Calculated properties

PrP5 (P21/m) by r²SCAN => conduction-band effective mass 32° off the bc-plane normal 0.34 m_0, electron effective mass along a direction 32° from [001] 0.49 m_0, b-axis electron effective mass 0.95 m_0
AgMnVO4 (Pnma) by r2SCAN+U => b-axis electron effective mass 1.0 m_0, me* along a 1.2 m_0, me* along c 2.5 m_0
K3Ac2InS6 (C2/m) by r2SCAN+rVV10 => effective mass of electrons at an angle of 5° to the crystallographic a axis 0.51 m_0, b-axis electron effective mass 0.54 m_0, effective mass of electrons at an angle of 5° to the normal of the ab plane 1.3 m_0
C8H8INO4S (P-1, no. 2) by r2SCAN+rVV10 => effective mass of electrons at an angle of 24° to the crystallographic a axis 3.9 m_0, me* at 13° from [110] 11 m_0, electron effective mass along a direction 4° from [001] 33 m_0
FrZnF4 (I4/mcm, no. 140) by r²SCAN => electron effective mass in the ab plane 1.5 m_0
Sr2Cu2SeSF2 (P4mm) by r²SCAN => electron effective mass in the ab plane 0.31 m_0, me* along c 0.44 m_0
Pr2Mo4O15 (P-1, no. 2) by r²SCAN => effective mass of electrons at an angle of 7° to the crystallographic a axis 32 m_0
TlTaOCl4 (C2) by r2SCAN+rVV10 => me* along c 0.48 m_0, b-axis electron effective mass 1.1 m_0